- sapphire (Al2O3), Al-site Rh (Rh_Al): DD-RSH-CAM (remark: further charges may be stable) free-to-bound emission linewidth at room temperature (hole capture in charge state -1) 0.90 eV
- YCuTeS (space group P21/c), Fe on Cu's site: r²SCAN with HSE06 band edges (remark: further charges may be stable) free-to-bound emission linewidth at room temperature (hole capture in charge state 0) 0.22 eV
- monoclinic B4C (space group Cm, #8), C-site P (P_C), Wyck. 2a, frac. coords. 0.2 0 0.99: r²SCAN with HSE06 band edges free-to-bound emission linewidth at room temperature (hole capture in charge state -1) 0.58 eV
- hexagonal Zr2N2Se (space group P6_3/mmc, #194), N monovacancy (V_N): r²SCAN with HSE06 band edges (remark: further charges may be stable) photoluminescence linewidth at room temperature for recombination of a conduction-band electron with the defect in charge state +2 0.34 eV